Computed values

Within DFT (r2SCAN), Rh5AuAl4 (P4/mmm) is found to have a shear modulus of 99.4 GPa, a Young's modulus of 257 GPa, a Poisson ratio of 0.29, a crystal density of 9.91 g/cc, a bulk modulus of 206 GPa and an A_U of 0.07.

Within DFT (r2SCAN), Hf6AuSn (Pm-3) is found to have a shear modulus of 72.9 GPa, a Young's modulus of 183 GPa, a Poisson ratio of 0.26, a crystal density of 13.8 g/cc, a bulk modulus of 125 GPa and an A_U of 0.32.

Within DFT (r2SCAN), C15 EuPd2 is found to have a shear modulus of 39.0 GPa, a Young's modulus of 104 GPa, a Poisson ratio of 0.33, a crystal density of 10.4 g/cc, a bulk modulus of 103 GPa and an A_U of 0.36.

Within DFT (r2SCAN), Ba3CaGe2 (Ibam) is found to have a shear modulus of 12.9 GPa, a Young's modulus of 32.2 GPa, a Poisson ratio of 0.25, a crystal density of 4.36 g/cc, a bulk modulus of 20.3 GPa and an A_U of 0.79.

La4Ga2O (I4/mmm) was studied in DFT (r2SCAN), where its shear modulus equals 25.1 GPa, its Young's modulus equals 65.9 GPa, its Poisson ratio equals 0.32, its crystal density equals 6.06 g/cc, its bulk modulus equals 57.8 GPa and its A_U equals 0.95.

potassium metazirconate (Cmc21) was studied in DFT (r2SCAN), where its shear modulus equals 24 GPa and its Young's modulus equals 62 GPa.

CaY2S3 (P-3m1) was studied in DFT (r2SCAN), where its shear modulus equals 49 GPa and its Young's modulus equals 122 GPa.

LaYTeO6 (P-31c) was studied in DFT (r2SCAN), where its shear modulus equals 53.7 GPa, its Young's modulus equals 141 GPa, its Poisson ratio equals 0.31, its crystal density equals 5.58 g/cc, its bulk modulus equals 116 GPa and its A_U equals 0.69.